Simulation summary

SnNb3O6 in P63, neutral O vacancy by r2SCAN with the RPA's correction => RPA-corrected oxygen vacancy formation energy 5.19 eV